Within DFT-r2SCAN, TmScTeS2 [C2/m] is found to have a cell volume (20 atoms) of 539.2 Å³ and a volume per atom of 26.96 Å³.
Within DFT-HSE06, Pt6AuSb [Fm-3m] is found to have a cell volume (Z = 4) of 512.5 Å³.
Within DFT-PBEsol, Rh8Cu3Sn6 [R-3] is found to have a cell volume (hexagonal axes) of 802.2 Å³ and a number of formula units Z of 3.
YIn2GaO6 [R3] was studied in PET-MAD-S 1.6 (machine-learned potential), where its cell volume (hexagonal axes) equals 366.9 Å³ and its number of atoms in the cell equals 30.
SnSi2C3 [Imm2] was studied in DFT-PBEsol, where its cell volume (Z = 2) equals 143.3 Å³ and its volume per atom equals 11.94 Å³.
Within DFT-PBEsol, PbSn4S5 [I4/mmm] is found to have a cell volume of 479.5 Å³ and a number of atoms in the cell of 20.
FrHgSb [P6_3/mmc] was studied in r2SCAN+rVV10, where its cell volume (6 atoms) equals 244.1 Å³ and its volume per atom equals 40.69 Å³.
SrRuN2 [P4/nmm] was studied in optB88-vdW, where its cell volume equals 117.5 Å³ and its number of atoms in the cell equals 8.